We ran r²SCAN on SrCmN2 (R-3m) and found that its net moment is 6 μB per formula unit, its magnetisation is 1.04 T and its spin polarisation at Fermi level is 100 %. We ran r²SCAN on Cm3Ta2N6 (I4/mmm) and found that its net moment is 0.00 μB per formula unit. We ran r²SCAN+U on Y3Cu2CmO8 (P4mm) and found that its net moment is 0.00 μB per formula unit.